crystal & symmetry & method & remark & net moment [μB/formula unit] \\
\hline
ZnRe$_2$O$_8$ & P$\bar{3}$m1 & r²SCAN+rVV10 & - & 0.00 \\
Hf$_2$RuPd & Fm$\bar{3}$m & GGA-PBE & - & 0.00 \\
CsMnI$_3$ & P6$_3$/mmc & r²SCAN+U+rVV10 & - & 0.00 \\
Mn$_5$Al & Cmmm & GGA-PBEsol & - & 3.34 \\
RbCd$_4$VO$_7$ & P6$_3$mc & r²SCAN & - & 0.00 \\
TmNb$_3$MoS$_8$ & Cmcm & r²SCAN & 4f moments left out & 0.00 \\
KBeAs & P$\bar{6}$m2 & r²SCAN & - & 0.00 \\
ScFe$_4$Si$_2$ & P4$_2$/mnm & DFT-LDA & another spin order may be lower & 3.05 \\
Ni2AlO4 & Fd-3m & DFT-LDA & - & 3.00 \\
EuNi$_5$P$_3$ & Cmcm & GGA-PBE & - & 0.00 \\
NaZr$_2$TaN$_4$ & R$\bar{3}$m & r²SCAN & - & 0.00 \\
RbSn$_3$ & P6$_3$/mmc & r²SCAN+rVV10 & - & 0.00 \\